Crystal & Symmetry & Method & Result \\
\hline
Ba₃Br₅Cl & #38 & r²SCAN & mean distance from Cl to its 4 nearest neighbours 3.483 Å \\
HfO2 & P42/nmc & r²SCAN shifted to the HSE06 gap & onset of direct absorption at 1 per μm 6.46 eV; calculated onset above band gap 0.09 eV; onset of direct absorption at 10 per μm 6.71 eV; direct absorption at 589 nm 0.00 per μm; efficiency of an ideal solar cell 0.5 μm thick by direct absorption 0.0 % \\